Task: estimate the r2SCAN+rVV10 result for Pnma CaTiO3(010)/R-3m B6O(01-12).
Answer: ideal work of separation (W_sep) 2.49 J/m^2 and shortest interfacial contact distance 1.43 Å

Task: estimate the r2SCAN+rVV10 result for Fm-3m Li2Te(111) on Pm-3m BaSnO3(110).
Answer: ideal work of separation (W_sep) 0.812 J/m^2, shortest interfacial contact distance 1.83 Å and interface dipole Δ -0.0253 eV

Task: estimate the r2SCAN+rVV10 result for Mo(110) on NbO(110) (niobium monoxide structure).
Answer: separation work 3.68 J/m^2, W_adh (upper limit 2 × metal surface energy) 3.68 J/m^2, wetting angle θ 85 deg and film–substrate separation 1.79 Å

Q: What does r2SCAN+rVV10 give for I4/mmm Pt2Si(112)/Fd-3m CoAl2O4(110) (remark: this method failed a lab check: work of separation)?
A: The ideal work of separation (W_sep) is 1.35 J/m^2.

Task: estimate the r2SCAN+rVV10 result for the Ir(001)/baddeleyite-type ZrO2(−111) interface (remark: this method failed a lab check: a work of adhesion's change between two substrates).
Answer: separation work 1.67 J/m^2, W_adh (upper limit 2 × metal surface energy) 1.67 J/m^2 and wetting angle θ 122 deg

Task: estimate the r2SCAN+rVV10 result for C2/m TaSb2(10-1)/Cmce Ba5Sb4(001) (remark: this method failed a lab check: work of separation).
Answer: ideal work of separation (W_sep) 0.73 J/m^2

Q: What does r2SCAN+rVV10 give for Pm-3m RuAl(110)/P63mc BeO(11-20) (remark: this method failed a lab check: work of separation)?
A: The ideal work of separation (W_sep) is 0.999 J/m^2.

Task: estimate the r2SCAN+rVV10 result for I4/mmm RbAgO(110)/Cmcm Ta3N5(001).
Answer: ideal work of separation (W_sep) 1.62 J/m^2, shortest interfacial contact distance 2.06 Å and interface dipole Δ -3.43 eV

Task: estimate the r2SCAN+rVV10 result for R-3m CuCrO2(11-20)/P63mc BeO(10-10).
Answer: ideal work of separation (W_sep) 1.04 J/m^2, shortest interfacial contact distance 1.66 Å and interface dipole Δ -0.05 eV

Task: estimate the r2SCAN+rVV10 result for P63/mmc Ti2AlC(0001)/Fddd TiSi2(111), lattice match 3.
Answer: ideal work of separation (W_sep) 3.85 J/m^2, shortest interfacial contact distance 2.39 Å and work function of Ti2AlC minus that of TiSi2 0.147 eV

Task: estimate the r2SCAN+rVV10 result for I41md TaP(101)/Fm-3m Ag(111).
Answer: ideal work of separation (W_sep) 2.07 J/m^2, shortest interfacial contact distance 2.39 Å and work function of TaP minus that of Ag 0.131 eV

Task: estimate the r2SCAN+rVV10 result for P63/mmc Ru(10-10) on P-6m2 TaN(10-10).
Answer: ideal work of separation (W_sep) 3.15 J/m^2, shortest interfacial contact distance 2.09 Å and work function of Ru minus that of TaN -0.614 eV

Task: estimate the r2SCAN+rVV10 result for P4/mmm TiAl(110)/Pbam PbZrO3(100) (remark: this method failed a lab check: work of separation).
Answer: ideal work of separation (W_sep) 1.25 J/m^2

Q: What does r2SCAN+rVV10 give for Ir(111) on V-ended VB2(0001) (aluminium diboride structure)?
A: The separation work is 6.22 J/m^2, the W_adh (upper limit 2 × metal surface energy) is 5.81 J/m^2, the wetting angle θ is 0 deg and the film–substrate separation is 2.15 Å.

Q: What does r2SCAN+rVV10 give for P21/m ZrS3(001)/Fm-3m Mg2Si(110)?
A: The ideal work of separation (W_sep) is 0.912 J/m^2, the shortest interfacial contact distance is 2.33 Å and the interface dipole Δ is 1.36 eV.

Task: estimate the r2SCAN+rVV10 result for CuZn(110) on BaF2(111) (fluorite structure) (remark: this method failed a lab check: a work of adhesion's change between two substrates).
Answer: separation work 0.41 J/m^2, W_adh (upper limit 2 × metal surface energy) 0.41 J/m^2 and wetting angle θ 138 deg

Q: What does r2SCAN+rVV10 give for P63/mmc CuScO2(11-20) on I41/amd TiO2(112)?
A: The ideal work of separation (W_sep) is 1.16 J/m^2, the shortest interfacial contact distance is 1.88 Å and the interface dipole Δ is -1.65 eV.

Q: What does r2SCAN+rVV10 give for P-3m1 HfS2(0001)/Pmmn CrSBr(001)?
A: The ideal work of separation (W_sep) is 0.195 J/m^2, the shortest interfacial contact distance is 3.48 Å and the interface dipole Δ is 0.0577 eV.

Task: estimate the r2SCAN+rVV10 result for R-3c InF3(01-12) on P-43m Cu3TaSe4(110).
Answer: ideal work of separation (W_sep) 0.47 J/m^2, shortest interfacial contact distance 1.89 Å and interface dipole Δ 0.38 eV

Q: What does r2SCAN+rVV10 give for Pnma MoO3(100)/P-4m2 Ga2AsP(100) [zincblende (110)]?
A: The ideal work of separation (W_sep) is 0.48 J/m^2, the shortest interfacial contact distance is 1.98 Å and the interface dipole Δ is 1.15 eV.

Q: What does r2SCAN+rVV10 give for Fm-3m TiN(100)/I-42d CdSnP2(100) (remark: this method failed a lab check: work of separation)?
A: The ideal work of separation (W_sep) is 0.802 J/m^2.

Q: What does r2SCAN+rVV10 give for R-3m MgCN2(01-12)/P-3m1 SnS2(0001)?
A: The ideal work of separation (W_sep) is 0.313 J/m^2, the shortest interfacial contact distance is 3.09 Å and the interface dipole Δ is 0.128 eV.

Task: estimate the r2SCAN+rVV10 result for Im-3m V(100)/P63mc InN(11-20) (remark: this method failed a lab check: work of separation).
Answer: ideal work of separation (W_sep) 5.53 J/m^2

Task: estimate the r2SCAN+rVV10 result for I-42d MgGeAs2(100)/I-42d MgSiAs2(100), lattice match 3.
Answer: ideal work of adhesion 2.54 J/m^2, shortest interfacial contact distance 2.43 Å and interface dipole Δ -0.29 eV

Q: What does r2SCAN+rVV10 give for P63/mmc SrCuAs(0001) on Pmn21 Ag3PS4(010)?
A: The ideal work of separation (W_sep) is 0.91 J/m^2, the shortest interfacial contact distance is 2.80 Å and the interface dipole Δ is -2.63 eV.

Q: What does r2SCAN+rVV10 give for Im-3m Na(110)/I-42d CuInTe2(110) (remark: this method failed a lab check: work of separation)?
A: The ideal work of separation (W_sep) is 1.03 J/m^2.

Task: estimate the r2SCAN+rVV10 result for F-43m CdS(110) on Pnma Sb2Se3(100), fit 2.
Answer: ideal work of separation (W_sep) 0.220 J/m^2, shortest interfacial contact distance 2.85 Å and interface dipole Δ 0.441 eV

Task: estimate the r2SCAN+rVV10 result for Pm-3m SrTiO3(100)/Pca21 PtGeSe(100), lattice match 2.
Answer: ideal work of separation (W_sep) 1.06 J/m^2, shortest interfacial contact distance 1.84 Å and interface dipole Δ -0.948 eV

Task: estimate the r2SCAN+rVV10 result for R-3c LaAlO3(10-14) on Cmcm La3TaO7(001).
Answer: ideal work of separation (W_sep) 1.90 J/m^2 and shortest interfacial contact distance 1.87 Å

Q: What does r2SCAN+rVV10 give for Fm-3m Pd(111) on C2/m CuNbO3(021) (remark: this method failed a lab check: work of separation)?
A: The ideal work of separation (W_sep) is 1.04 J/m^2.

Task: estimate the r2SCAN+rVV10 result for R-3m NaYS2(0001)/P-1 In4Sn3O12(001).
Answer: ideal work of separation (W_sep) 0.866 J/m^2, shortest interfacial contact distance 2.19 Å and interface dipole Δ -2.52 eV

Q: What does r2SCAN+rVV10 give for Pna21 MgGeN2(010)/F-43m GaAs(110)?
A: The ideal work of separation (W_sep) is 1.19 J/m^2, the shortest interfacial contact distance is 1.91 Å and the interface dipole Δ is -0.446 eV.